Simulation summary

Task: estimate the LAK result for CsSc(SeO3)2 (Pnma).
Answer: unit cell volume 700.4 Å³ and number of atoms in the cell 40

Q: What does r2SCAN give for lithium tetrahydridoborate (LiBH4) (I-4)?
A: The unit cell volume is 100.9 Å³, the number of formula units Z is 2 and the volume per atom is 8.410 Å³.

Task: estimate the vdW-DF3-opt2 result for defect chalcopyrite HgAl2Te4.
Answer: unit cell volume (14 atoms) 451.2 Å³

Q: What does r2SCAN give for VMo3N4 (P63mc)?
A: The unit cell volume (16 atoms) is 156.8 Å³ and the volume per atom is 9.800 Å³.

Task: estimate the PBEsol result for BaPt2Cd2 (I4/mmm).
Answer: volume of the conventional unit cell 230.5 Å³ and number of atoms in the cell 10

Q: What does r2SCAN give for CsAlSi16 (Fd-3m)?
A: The cell volume V is 3240 Å³, the number of formula units Z is 8 and the volume per atom is 22.50 Å³.

Q: What does PET-OMAD-S (machine-learned potential) give for TaNb3As2P2 (Pmm2)?
A: The volume of the unit cell is 131.0 Å³, the number of formula units Z is 1 and the volume per atom is 16.37 Å³.

Task: estimate the r2SCAN result for KNaTi2Te4 (P2/c).
Answer: unit-cell volume 460.6 Å³, number of atoms in the cell 16 and volume per atom 28.79 Å³

Q: What does PBEsol give for Al6N2P3As (Cm)?
A: The unit cell volume (Z = 2) is 401.6 Å³.

Task: estimate the PBEsol result for La2Nb2O9 (C2/m).
Answer: conventional cell volume (Z = 2) 378.8 Å³

Q: What does r2SCAN give for scandium orthotantalate (ScTaO4) (I41/a)?
A: The volume of the unit cell (Z = 4) is 260.9 Å³.

Task: estimate the HSE06 result for Ir2B (P63/mmc).
Answer: cell volume (Z = 2) 70.02 Å³

Q: What does PET-OMAD-S (machine-learned potential) give for BaS (P63/mmc)?
A: The cell volume V is 125.2 Å³ and the number of formula units Z is 2.

Q: What does PET-MAD-S 1.6+D3(BJ) (machine-learned potential) give for WMoS3Te (Cm)?
A: The unit cell volume is 236.0 Å³ and the number of formula units Z is 2.

Task: estimate the TPSSh result for Cs2ZrClBr5 (I4mm).
Answer: cell volume 709.9 Å³ and number of atoms in the cell 18

Q: What does revPBE give for columbite cobalt(II) niobate?
A: The unit-cell volume (Z = 4) is 425.5 Å³ and the volume per atom is 11.82 Å³.

Q: What does r2SCAN give for KRbNa2Se2 (P4mm)?
A: The cell volume is 180.2 Å³ and the number of formula units Z is 1.

Task: estimate the r2SCAN+rVV10 result for CsScNpSe5 (Cmcm).
Answer: unit cell volume (Z = 4) 914.6 Å³ and volume per atom 28.58 Å³

Q: What does PET-MAD-S 1.6 (machine-learned potential) give for LaYPdZn (F-43m)?
A: The unit cell volume (Z = 4) is 375.9 Å³.

Task: estimate the r2SCAN result for LaAgSi2 (Cmcm).
Answer: unit cell volume (16 atoms) 327.5 Å³

Task: estimate the r2SCAN result for V6CN (Pnn2).
Answer: unit cell volume (16 atoms) 184.0 Å³

Task: estimate the r2SCAN result for CoNiB (Fmmm).
Answer: unit cell volume (24 atoms) 206.2 Å³

Task: estimate the PBEsol result for PdNiSn4 (P4/mmm).
Answer: unit cell volume (Z = 1) 126.5 Å³

Q: What does PBEsol give for MnFe3N (P4/mmm)?
A: The cell volume is 52.14 Å³, the number of atoms in the cell is 5 and the volume per atom is 10.43 Å³.

Task: estimate the PET-MAD-S 1.6 (machine-learned potential) result for Hf2Ta3C5 (C2/m).
Answer: unit cell volume (Z = 2) 231.5 Å³

Q: What does HISS give for KIrS2 (P-3m1)?
A: The volume of the conventional unit cell (Z = 1) is 80.19 Å³.

Task: estimate the r2SCAN result for FeCuZn (P4/nmm).
Answer: cell volume 73.74 Å³, number of atoms in the cell 6 and volume per atom 12.29 Å³

Task: estimate the OFR2 result for BaPtGaSn2 (Fmm2).
Answer: unit cell volume (Z = 4) 492.0 Å³

Task: estimate the PBEsol result for Rb2MoPAs (Immm).
Answer: cell volume V 283.5 Å³ and number of atoms in the cell 10

Task: estimate the r2SCAN+U result for NbV2O7 (Pa-3).
Answer: unit-cell volume (Z = 4) 669.6 Å³ and volume per atom 16.74 Å³

Q: What does PBE give for BaHgSe2 (Pmc21)?
A: The unit-cell volume is 518.2 Å³, the number of atoms in the cell is 16 and the volume per atom is 32.39 Å³.

Q: What does PBEsol give for Ti2H3 (P-4m2)?
A: The cell volume V is 40.60 Å³, the number of atoms in the cell is 5 and the volume per atom is 8.120 Å³.